tetragonal Sr2ZrPd3As4 [P-4m2] by r2SCAN meta-GGA => unscreened Drude plasma frequency ħω_p 3.48 eV, minimum principal-axis bare plasma energy ħω_p,min 0.63 eV, lowest bulk plasmon energy 13.38 eV, solar absorptance α_s (opaque) 55 %, visible light transmittance of a 10 nm film 37 %, hyperbolic spectral bandwidth Δ(ħω) 0.20 eV
Mo4ZnGaC2 [P-6m2] by r2SCAN meta-GGA => unscreened Drude plasma frequency ħω_p 4.55 eV, minimum principal-axis bare plasma energy ħω_p,min 2.37 eV, lowest bulk plasmon energy 20.42 eV, solar absorptance α_s (opaque) 45 %, visible light transmittance of a 10 nm film 28 %, hyperbolic spectral bandwidth Δ(ħω) 0.00 eV
orthorhombic TiPt2Au [Pmmn] by r2SCAN meta-GGA => unscreened Drude plasma frequency ħω_p 4.39 eV, minimum principal-axis bare plasma energy ħω_p,min 3.05 eV, lowest bulk plasmon energy 11.61 eV, solar absorptance α_s (opaque) 42 %, visible light transmittance of a 10 nm film 16 %, hyperbolic spectral bandwidth Δ(ħω) 0.00 eV
cubic ScNi4Zn [F-43m] by r2SCAN meta-GGA => unscreened Drude plasma frequency ħω_p 4.03 eV, lowest bulk plasmon energy 12.32 eV, −Re(ε)/Im(ε) at a wavelength of 633 nm 0.91, solar absorptance α_s (opaque) 35 %, visible light transmittance of a 10 nm film 29 %, mean ε2 over 800–2500 nm (interband only, no Drude term) 58
monoclinic Y6InP2Se3 [C2/m] by r2SCAN meta-GGA => unscreened Drude plasma frequency ħω_p 3.01 eV, minimum principal-axis bare plasma energy ħω_p,min 2.70 eV, lowest bulk plasmon energy 15.96 eV, solar absorptance α_s (opaque) 60 %, visible light transmittance of a 10 nm film 55 %, hyperbolic spectral bandwidth Δ(ħω) 0.00 eV
orthorhombic SrIrIn2 [Cmcm] by r2SCAN meta-GGA => unscreened Drude plasma frequency ħω_p 4.20 eV, minimum principal-axis bare plasma energy ħω_p,min 2.80 eV, lowest bulk plasmon energy 11.97 eV, −Re(ε)/Im(ε) at a wavelength of 633 nm 0.33, solar absorptance α_s (opaque) 43 %, visible light transmittance of a 10 nm film 35 %
orthorhombic Ag3Au5 [Pmm2] by r2SCAN meta-GGA => unscreened Drude plasma frequency ħω_p 7.92 eV, minimum principal-axis bare plasma energy ħω_p,min 7.64 eV, −Re(ε)/Im(ε) at a wavelength of 633 nm 5.7, solar absorptance α_s (opaque) 18 %, visible light transmittance of a 10 nm film 63 %, hyperbolic spectral bandwidth Δ(ħω) 0.00 eV
hexagonal ThRh2 [P63/mmc] by r2SCAN meta-GGA => unscreened Drude plasma frequency ħω_p 2.48 eV, minimum principal-axis bare plasma energy ħω_p,min 1.92 eV, lowest bulk plasmon energy 12.99 eV, solar absorptance α_s (opaque) 46 %, visible light transmittance of a 10 nm film 16 %, hyperbolic spectral bandwidth Δ(ħω) 0.00 eV
orthorhombic Zr4PdAg [Cmmm] by r2SCAN meta-GGA => unscreened Drude plasma frequency ħω_p 3.70 eV, minimum principal-axis bare plasma energy ħω_p,min 3.48 eV, lowest bulk plasmon energy 13.93 eV, −Re(ε)/Im(ε) at a wavelength of 633 nm 0.18, solar absorptance α_s (opaque) 39 %, visible light transmittance of a 10 nm film 17 %
orthorhombic AgPoBr4 [Cccm] by r²SCAN+rVV10 => unscreened Drude plasma frequency ħω_p 4.16 eV, minimum principal-axis bare plasma energy ħω_p,min 0.24 eV, lowest bulk plasmon energy 3.23 eV, transparency window width above the plasmon energy 0.00 eV, −Re(ε)/Im(ε) at a wavelength of 633 nm 0.23, solar absorptance α_s (opaque) 50 %
BaSc2Bi2 [I4/mmm] by r²SCAN+rVV10 => unscreened Drude plasma frequency ħω_p 2.36 eV, minimum principal-axis bare plasma energy ħω_p,min 2.20 eV, lowest bulk plasmon energy 11.06 eV, solar absorptance α_s (opaque) 65 %, visible light transmittance of a 10 nm film 43 %, hyperbolic spectral bandwidth Δ(ħω) 0.00 eV
tetragonal Ba2MgIn3Al4 [P-4m2] by r2SCAN meta-GGA => unscreened Drude plasma frequency ħω_p 3.38 eV, minimum principal-axis bare plasma energy ħω_p,min 1.53 eV, lowest bulk plasmon energy 11.15 eV, solar absorptance α_s (opaque) 41 %, visible light transmittance of a 10 nm film 16 %, hyperbolic spectral bandwidth Δ(ħω) 0.06 eV
Ba2Zn3AlGe4 [P-4m2] by r2SCAN meta-GGA => unscreened Drude plasma frequency ħω_p 4.53 eV, minimum principal-axis bare plasma energy ħω_p,min 0.94 eV, lowest bulk plasmon energy 12.45 eV, solar absorptance α_s (opaque) 44 %, visible light transmittance of a 10 nm film 20 %, hyperbolic spectral bandwidth Δ(ħω) 0.70 eV
monoclinic Zr6As2S [C2/m] by r2SCAN meta-GGA => unscreened Drude plasma frequency ħω_p 2.61 eV, minimum principal-axis bare plasma energy ħω_p,min 2.14 eV, lowest bulk plasmon energy 18.35 eV, solar absorptance α_s (opaque) 45 %, visible light transmittance of a 10 nm film 23 %, hyperbolic spectral bandwidth Δ(ħω) 0.00 eV
Sc2ZnGa3 [Fmmm] by r2SCAN meta-GGA => unscreened Drude plasma frequency ħω_p 4.41 eV, minimum principal-axis bare plasma energy ħω_p,min 4.27 eV, lowest bulk plasmon energy 14.54 eV, solar absorptance α_s (opaque) 46 %, visible light transmittance of a 10 nm film 23 %, hyperbolic spectral bandwidth Δ(ħω) 0.00 eV
tetragonal Ta6MoPd [I4/mmm] by r2SCAN meta-GGA => unscreened Drude plasma frequency ħω_p 4.65 eV, minimum principal-axis bare plasma energy ħω_p,min 3.98 eV, lowest bulk plasmon energy 21.68 eV, −Re(ε)/Im(ε) at a wavelength of 633 nm 0.21, solar absorptance α_s (opaque) 35 %, visible light transmittance of a 10 nm film 18 %
LaY4Ag5 [P4/mmm] by r2SCAN meta-GGA => unscreened Drude plasma frequency ħω_p 4.55 eV, minimum principal-axis bare plasma energy ħω_p,min 3.63 eV, lowest bulk plasmon energy 11.30 eV, −Re(ε)/Im(ε) at a wavelength of 633 nm 0.58, solar absorptance α_s (opaque) 39 %, visible light transmittance of a 10 nm film 50 %
hexagonal La6Ni4RuAl3Sn [P-6m2] by r2SCAN meta-GGA => unscreened Drude plasma frequency ħω_p 2.15 eV, minimum principal-axis bare plasma energy ħω_p,min 1.69 eV, lowest bulk plasmon energy 12.70 eV, −Re(ε)/Im(ε) at a wavelength of 633 nm 0.06, solar absorptance α_s (opaque) 43 %, visible light transmittance of a 10 nm film 24 %
V5Mn4Ir [P4/mmm] by r2SCAN meta-GGA => unscreened Drude plasma frequency ħω_p 4.07 eV, minimum principal-axis bare plasma energy ħω_p,min 3.82 eV, lowest bulk plasmon energy 14.77 eV, solar absorptance α_s (opaque) 43 %, visible light transmittance of a 10 nm film 23 %, hyperbolic spectral bandwidth Δ(ħω) 0.00 eV
tetragonal YNi4P3 [P4/mmm] by r2SCAN meta-GGA => unscreened Drude plasma frequency ħω_p 4.82 eV, minimum principal-axis bare plasma energy ħω_p,min 4.53 eV, lowest bulk plasmon energy 19.82 eV, solar absorptance α_s (opaque) 46 %, visible light transmittance of a 10 nm film 33 %, hyperbolic spectral bandwidth Δ(ħω) 0.00 eV
MgIn2Ge [P4/mmm] by r2SCAN meta-GGA => unscreened Drude plasma frequency ħω_p 9.18 eV, minimum principal-axis bare plasma energy ħω_p,min 8.82 eV, lowest bulk plasmon energy 12.37 eV, −Re(ε)/Im(ε) at a wavelength of 633 nm 1.3, solar absorptance α_s (opaque) 15 %, visible light transmittance of a 10 nm film 13 %
Nb12GaSn3 [Pmmm] by r2SCAN meta-GGA => unscreened Drude plasma frequency ħω_p 3.07 eV, lowest bulk plasmon energy 18.93 eV, solar absorptance α_s (opaque) 39 %, visible light transmittance of a 10 nm film 19 %, hyperbolic spectral bandwidth Δ(ħω) 0.00 eV, mean ε2 over 800–2500 nm (interband only, no Drude term) 45
hexagonal ScCu2Zn [P63/mmc] by r2SCAN meta-GGA => unscreened Drude plasma frequency ħω_p 5.09 eV, minimum principal-axis bare plasma energy ħω_p,min 4.16 eV, lowest bulk plasmon energy 13.05 eV, −Re(ε)/Im(ε) at a wavelength of 633 nm 0.09, solar absorptance α_s (opaque) 39 %, visible light transmittance of a 10 nm film 38 %
monoclinic La3ThPa2N6 [C2/m] by r2SCAN meta-GGA => unscreened Drude plasma frequency ħω_p 3.07 eV, minimum principal-axis bare plasma energy ħω_p,min 2.81 eV, lowest bulk plasmon energy 11.97 eV, −Re(ε)/Im(ε) at a wavelength of 633 nm 0.17, solar absorptance α_s (opaque) 52 %, visible light transmittance of a 10 nm film 60 %
NbAlB4 [Immm] by r2SCAN meta-GGA => unscreened Drude plasma frequency ħω_p 5.09 eV, minimum principal-axis bare plasma energy ħω_p,min 4.78 eV, lowest bulk plasmon energy 21.68 eV, solar absorptance α_s (opaque) 45 %, visible light transmittance of a 10 nm film 30 %, hyperbolic spectral bandwidth Δ(ħω) 0.00 eV
ZrSnSe2 [R-3m] by r²SCAN+rVV10 => unscreened Drude plasma frequency ħω_p 4.90 eV, minimum principal-axis bare plasma energy ħω_p,min 3.80 eV, lowest bulk plasmon energy 17.80 eV, solar absorptance α_s (opaque) 48 %, hyperbolic spectral bandwidth Δ(ħω) 0.00 eV
Cu3SiS4 [Pmn21] by r2SCAN meta-GGA => unscreened Drude plasma frequency ħω_p 2.18 eV, minimum principal-axis bare plasma energy ħω_p,min 1.87 eV, lowest bulk plasmon energy 1.20 eV, transparency window width above the plasmon energy 2.16 eV, solar absorptance α_s (opaque) 73 %, visible light transmittance of a 10 nm film 86 %
monoclinic ZnIn5Ga4 [C2/m] by r2SCAN meta-GGA => unscreened Drude plasma frequency ħω_p 7.53 eV, minimum principal-axis bare plasma energy ħω_p,min 6.93 eV, lowest bulk plasmon energy 11.90 eV, −Re(ε)/Im(ε) at a wavelength of 633 nm 2.6, solar absorptance α_s (opaque) 10 %, visible light transmittance of a 10 nm film 12 %
Pd2Pt5Zn2 [C2/m] by r2SCAN meta-GGA => unscreened Drude plasma frequency ħω_p 3.89 eV, minimum principal-axis bare plasma energy ħω_p,min 3.38 eV, −Re(ε)/Im(ε) at a wavelength of 633 nm 0.64, solar absorptance α_s (opaque) 29 %, visible light transmittance of a 10 nm film 19 %, hyperbolic spectral bandwidth Δ(ħω) 0.00 eV
orthorhombic TaMnFe [Imma] by r2SCAN meta-GGA => unscreened Drude plasma frequency ħω_p 3.43 eV, minimum principal-axis bare plasma energy ħω_p,min 3.17 eV, lowest bulk plasmon energy 20.47 eV, −Re(ε)/Im(ε) at a wavelength of 633 nm 0.04, solar absorptance α_s (opaque) 39 %, visible light transmittance of a 10 nm film 14 %
orthorhombic Y2Si3 [Imm2] by r2SCAN meta-GGA => unscreened Drude plasma frequency ħω_p 2.53 eV, minimum principal-axis bare plasma energy ħω_p,min 1.90 eV, lowest bulk plasmon energy 15.67 eV, solar absorptance α_s (opaque) 49 %, visible light transmittance of a 10 nm film 25 %, hyperbolic spectral bandwidth Δ(ħω) 0.00 eV
Sc2ZrNiCu2In3 [Amm2] by r2SCAN meta-GGA => unscreened Drude plasma frequency ħω_p 2.71 eV, minimum principal-axis bare plasma energy ħω_p,min 1.21 eV, lowest bulk plasmon energy 13.44 eV, −Re(ε)/Im(ε) at a wavelength of 633 nm 0.01, solar absorptance α_s (opaque) 45 %, visible light transmittance of a 10 nm film 24 %